DFT results

[r²SCAN+rVV10] cubic GaP (110)/cubic LaN (100) interface: ideal work of separation (W_sep) = 0.95 J/m², shortest film–substrate distance = 1.98 Å, potential step due to the interface dipole = 2.31 eV
[HSE06 hybrid DFT] CuCdAlTe3 (space group C222): magnetic moment per atom = 0.00 μB per atom
[r²SCAN+rVV10] cubic La2Sn2O7 (100)/tetragonal Cu2ZnSnS4 (001) interface: shortest film–substrate distance = 2.00 Å
[r2SCAN meta-GGA] Sr2Zn4InGe3 (space group P-4m2): real part of the relative permittivity at 633 nm = 6.2, ε_2 at 633 nm = 20
[r²SCAN+U] AgCo(SO4)2 (space group P-1): number of 4d electrons per silver atom in filled states = 10, VBM-referenced center of mass of the occupied Ag 4d partial DOS = -0.77 eV, number of 3d electrons per cobalt atom in filled states = 6.8, VBM-referenced center of mass of the occupied Co 3d partial DOS = -5.28 eV, number of 3p electrons per sulfur atom in filled states = 1.2, VBM-referenced center of mass of the occupied S 3p partial DOS = -6.66 eV
[r²SCAN+U+rVV10 shifted to the HSE06 gap] KCrVCl6 (space group P-31c): calculated excess of the optical onset over the energy gap = 0.00 eV, E_onset (direct absorption, α = 10/μm) = 2.07 eV, direct contribution to the absorption coefficient at 589 nm = 18 per μm, η_max of an ideal 0.5 μm thick solar cell (direct transitions only) = 8.7 %
[DFT (PBEsol)] Al2Ti2O7 (space group C2/m): formation energy from the elements = -2.98 eV/atom
[r2SCAN meta-GGA] Sc2Pd6Al (space group R-3m): plasma frequency ω_p = 4.79 eV, Fermi-surface rms average of v_F = 6.91 ×10⁵ m/s, figure of merit ρ_0λ = 15.3 ×10⁻¹⁶ Ω m², min. plasma freq. = 3.83 eV, highest plasma frequency ω_p in any direction = 6.28 eV, resistivity–mean free path product along the best axis = 9.06 ×10⁻¹⁶ Ω m²
[HSE06 hybrid DFT] LaOS (space group Cmce), (110) surface, ending in La over S, from the bulk band edges: E_vac − E_CBM = 1.17 eV
[r²SCAN+rVV10] Ba2CaSe3 (space group P-3m1), at 600 K: cutoff frequency for 50% of the phonon heat transport in 100 nm grains = 58 cm^-1, cutoff frequency for 90% of the phonon heat transport in 100 nm grains = 109 cm^-1
[r²SCAN+rVV10] AgInGa2Cl8 (space group P-3): electron effective mass m* = 0.68 m0
[HSE06 hybrid DFT] SrAl2Te4 (space group P4/nbm): electronic part of the relative permittivity (ε_el) = 6.51, RI = 2.55, linear birefringence = 0.263, optical reflectivity at photon energies below E_g = 0.191, optical polarizability = 35.7 Å³ per formula unit
[r2SCAN meta-GGA] LiCuPdCl6 (space group P42nm): m_e* (DOS) = 2.4 m0, effective DOS N_c (T = 300 K) = 9.4e+19 cm^-3, splitting between the lowest CB and the next like-spin CB = 0.00 eV, m_h* = 4.6 m0, hole density-of-states effective mass = 8.9 m0, effective density of states for holes at T = 300 K = 6.7e+20 cm^-3
[r2SCAN meta-GGA] SrNb2Cu2 (space group I4/mmm): formation energy from the elements = 0.34 eV/atom
[r2SCAN meta-GGA] Ce3CuSiS7 (space group P63): G = 35.9 GPa, E = 91.3 GPa, Poisson ratio = 0.27, density ρ = 4.61 g cm⁻³, incompressibility K = 66.4 GPa, Ranganathan–Ostoja-Starzewski anisotropy index = 0.07 [expt.: density 4.673 g/cm³ (hexagonal, X-ray density from lattice parameters)]
[r2SCAN meta-GGA] FeIr3Al4 (space group P4/mmm): imaginary part of the interband dielectric function at 3 eV = 11, imaginary part of the interband dielectric function at 5 eV = 8.7
[r²SCAN with HSE06 band edges] ScGeSbO6 (space group P42nm), oxygen-site nitrogen, site 4c at 0.18 0.18 0.49, in the growth that favours it most: energy of formation for net charge +1 with the electron chemical potential at the VBM = 4.27 eV, energy of formation for net charge 0 with the electron chemical potential at the VBM = 3.67 eV, energy of formation for net charge -1 with the electron chemical potential at the VBM = 5.81 eV
[r2SCAN meta-GGA] RuPd3Pt4 (space group I4/mmm): bulk resistivity times mean free path along the axis where the product is largest = 10.5 ×10⁻¹⁶ Ω m²
[r2SCAN meta-GGA] Ca2Ni4GaAs3 (space group P-4m2): formation energy from the elements = -0.70 eV/atom
[r²SCAN+rVV10] Rb5AgO2S (space group P4/mmm): hole effective mass in the ab plane = 1.8 m0, m_h* (∥ c) = 24 m0
[DFT (PBEsol)] BSiAsN4 (space group R3): electron effective mass m* = 0.90 m0
[r2SCAN meta-GGA] TiV8 (space group C2/m), neutral V vacancy, site 4i at 0.33 0 0.01, V-rich: unrelaxed formation energy E_f = 2.68 eV, net magnetic moment change Δμ = 3.5 μB
[HLE16] ordered Mg0.4Hg0.6Te (space group I-4m2): electron effective mass m* = 0.11 m0
[r2SCAN meta-GGA] Y2AuZn3Al4 (space group P-4m2): imaginary part of the interband dielectric function at 3 eV = 18, imaginary part of the interband dielectric function at 5 eV = 6.9
[HSE06 hybrid DFT] MgAl2Se4 (space group P-3m1): calculated lowest direct bandgap = 2.05 eV, calculated fundamental gap including spin–orbit effects = 1.91 eV
[r2SCAN meta-GGA] Th2Ag (space group I4/mcm): average partial charge on thorium by Bader partitioning = 0.56 e, average partial charge on silver by Bader partitioning = -1.12 e
[r2SCAN meta-GGA] ScCo2Sn (space group Fm-3m), at 5 GPa: lowest zone-center optical phonon frequency (negative if imaginary) = 199.4 cm^-1
[r²SCAN with HSE06 band edges] KH4F5 (space group I41/a), vacancy on the potassium sublattice, in the growth that favours it most (remark: further charges may be stable): formation energy with the Fermi level at midgap = -0.10 eV
[r2SCAN meta-GGA] MnCu4Sn (space group F-43m): density ρ = 8.56 g cm⁻³, energy relative to competing phases = 2 meV/atom, atomisation energy per atom = 3.71 eV/atom, DOS(E_F) = 0.15 per eV per atom
[r2SCAN meta-GGA] Mg14ZrSn (space group P-6m2): electronic DOS at the Fermi energy = 0.42 per eV per atom
[r²SCAN with spin–orbit coupling] Ra4CeMn3O12 (space group R-3m): MCA constant = -0.14 MJ/m³, MAE = -0.088 meV per magnetic atom
[r²SCAN+rVV10] TiSnO3 (space group P21/m): formation energy from the elements = -2.55 eV/atom